Calculated properties

Ba8 In3 (#221) | r2SCAN | energy above hull 87 meV/atom | cohesive energy 2.43 eV/atom | states at Fermi level 0.62 per eV per atom | unenhanced Sommerfeld coefficient 16.2 mJ/(mol K²) | density 3.97 g/cm³
Ca2Zn3Ga (Cm) | r2SCAN | energy above hull 0.0 meV/atom | cohesive energy 2.31 eV/atom | states at Fermi level 0.38 per eV per atom | unenhanced Sommerfeld coefficient 5.40 mJ/(mol K²) | density 4.62 g/cm³
B1 Fe3 (#63) | r2SCAN | energy above hull 15 meV/atom | cohesive energy 5.21 eV/atom | states at Fermi level 0.38 per eV per atom | unenhanced Sommerfeld coefficient 3.52 mJ/(mol K²) | density 7.46 g/cm³; vs observed: B1 Fe3 (tetragonal, I-4): density = 7.3 g/cm³
Sb1 Zr2 (#139) | r2SCAN | vibrational entropy (50 K) 11.1 J/(mol K) | vibrational entropy (100 K) 37.2 J/(mol K) | vibrational entropy (200 K) 79.2 J/(mol K) | vibrational entropy (298 K) 107.1 J/(mol K) | vibrational entropy (600 K) 158.1 J/(mol K) | vibrational entropy (1000 K) 195.9 J/(mol K)
Ni3 Sb1 (#221) | PBEsol+DMFT | electronic heat capacity coefficient γ 15.936 mJ/(mol K²)
Ni5Al3 (Cmmm) | PBEsol | lowest optical phonon at the zone centre (negative if imaginary) 127.2 cm⁻¹ | mean linear thermal expansion coefficient at 300 K 10.76 10⁻⁶/K | mean Grüneisen parameter at 300 K 1.807 | heat capacity at constant pressure at 300 K 183.12 J/(mol K) | entropy at 298.15 K 201.92 J/(mol K)
C5 Ta2 Zr3 (#166) | r2SCAN | isochoric heat capacity (50 K) 26 J/(mol K) | isochoric heat capacity (100 K) 75 J/(mol K) | isochoric heat capacity (200 K) 144 J/(mol K) | isochoric heat capacity (298 K) 186 J/(mol K) | isochoric heat capacity (600 K) 230 J/(mol K) | isochoric heat capacity (1000 K) 242 J/(mol K)
Nb6MoSn (Pm-3) | PBEsol+DMFT | electronic heat capacity coefficient γ 12.192 mJ/(mol K²)
Au2 In1 Sn3 (#72) | r2SCAN | energy above hull 107 meV/atom | cohesive energy 3.21 eV/atom | states at Fermi level 0.41 per eV per atom | unenhanced Sommerfeld coefficient 5.76 mJ/(mol K²) | density 9.23 g/cm³ | formation energy with spin-orbit coupling -0.053 eV/atom
thiospinel ZnCr2S4 | r2SCAN | isochoric heat capacity (50 K) 22.4 J/(mol K) | isochoric heat capacity (100 K) 72.1 J/(mol K) | isochoric heat capacity (200 K) 132.3 J/(mol K) | isochoric heat capacity (298 K) 153.3 J/(mol K) | isochoric heat capacity (600 K) 168.7 J/(mol K) | isochoric heat capacity (1000 K) 172.2 J/(mol K)
La2V2N5 (C2/m) | r2SCAN | energy above hull 70 meV/atom | cohesive energy 5.95 eV/atom | states at Fermi level 0.31 per eV per atom | unenhanced Sommerfeld coefficient 6.57 mJ/(mol K²) | density 6.16 g/cm³
Cu2 In1 Tb2 (#127) | r2SCAN | energy above hull 0.0 meV/atom | states at Fermi level 0.73 per eV per atom | unenhanced Sommerfeld coefficient 8.65 mJ/(mol K²) | density 8.84 g/cm³
Y3NiZn2Al3 (P-62m) | r2SCAN | energy above hull 0.0 meV/atom | cohesive energy 3.99 eV/atom | states at Fermi level 0.54 per eV per atom | unenhanced Sommerfeld coefficient 11.43 mJ/(mol K²) | density 5.08 g/cm³
Al2 C1 Fe4 Mn2 (#123) | r2SCAN | energy above hull 41 meV/atom | cohesive energy 4.57 eV/atom | states at Fermi level 0.66 per eV per atom | unenhanced Sommerfeld coefficient 14.13 mJ/(mol K²) | density 6.18 g/cm³
L12 Ni3Ge, element: Ni | r²SCAN, harmonic, at constant volume | harmonic heat capacity at 298 K by r2SCAN 92.4 J/(mol K)
Ag2ZrTeO6 (R-3), element: Zr | r²SCAN, harmonic, at constant volume | harmonic heat capacity at 298 K by r2SCAN 200 J/(mol K)
Hf1 O4 Sn1 (#65) | r²SCAN, quasi-harmonic to first order, at constant pressure, with the electrons' part, if any | heat capacity at constant pressure at 300 K by r2SCAN 114.0 J/(mol K)
Nb1 Rh1 Zn1 (#189) | r2SCAN | energy above hull 45 meV/atom | cohesive energy 4.87 eV/atom | states at Fermi level 0.82 per eV per atom | unenhanced Sommerfeld coefficient 5.82 mJ/(mol K²) | density 9.63 g/cm³
NiRu3Co4 (C222) | PBEsol+DMFT | electronic heat capacity coefficient γ 63.392 mJ/(mol K²)
C1 Cr2 Ga1 (#194), double counting: fixed, bands: pbesol, kelvin: 600 | PBEsol+DMFT at 600 K with a fixed double counting, paramagnetic | paramagnet's gap by DMFT 0.0 eV | mass enhancement by DMFT 1.82 | electronic heat capacity coefficient γ by DMFT, per formula unit 21.5 mJ/(mol K²) | paramagnet's largest lasting local moment along one axis by DMFT 0.89 μB | largest instantaneous local moment along one axis by DMFT 2.16 μB; vs observed: C1 Cr2 Ga1 (Cr2AlC type, P63/mmc): band gap = 0 eV (a metal, no gap), Sommerfeld coefficient = 20.248 mJ/(mol K²) (specific heat)
Ba2 Mn1 O6 Ru1 (#139) | r²SCAN+U | energy above hull 12 meV/atom | states at Fermi level 0.05 per eV per atom | unenhanced Sommerfeld coefficient 1.3 mJ/(mol K²) | density 6.74 g/cm³
Ag1 As2 Nd1 (#62) | r2SCAN | energy above hull 0.0 meV/atom | states at Fermi level 0.12 per eV per atom | unenhanced Sommerfeld coefficient 1.12 mJ/(mol K²) | density 7.61 g/cm³
Ni1 Si2 Y1 (#38) | PBEsol+DMFT | electronic heat capacity coefficient γ 5.308 mJ/(mol K²)
As3 C3 Ta4 V2 (#15) | r2SCAN | energy above hull 23 meV/atom | cohesive energy 6.70 eV/atom | states at Fermi level 0.45 per eV per atom | unenhanced Sommerfeld coefficient 12.7 mJ/(mol K²) | density 11.17 g/cm³ | formation energy with spin-orbit coupling -0.647 eV/atom